Within MACE-MPA-0+D3(BJ) (machine-learned potential), AlAsGeSe [P3m1, trigonal] is found to have a cell volume V (Z = 1) of 98.92 Å³ and a volume per atom of 24.73 Å³.
Co2PaReO8 [Cmmm, orthorhombic] was studied in r2SCAN+U, where its cell volume V equals 284.2 Å³ and its number of formula units Z equals 2.
Within r2SCAN+U, alpha-aluminum oxide is found to have a cell volume V (hexagonal axes) of 255.0 Å³, a number of formula units Z of 6 and a volume per atom of 8.500 Å³.
LaSF [P63/mmc] was studied in r2SCAN, where its cell volume V equals 117.3 Å³ and its number of formula units Z equals 2.
Within r2SCAN+rVV10, RbNaAl2Te4 [I422] is found to have a cell volume V of 503.2 Å³ and a number of atoms in the cell of 16.
Within PBEsol, MnFe2Co2Ni7 [Amm2, orthorhombic] is found to have a cell volume V of 255.4 Å³, a number of formula units Z of 2 and a volume per atom of 10.64 Å³.
YPt2NiB [P4/mmm, tetragonal] was studied in HSE06, where its cell volume V (5 atoms) equals 74.52 Å³.
Within r2SCAN, AgSbSe [Pmn21] is found to have a cell volume V (6 atoms) of 151.6 Å³.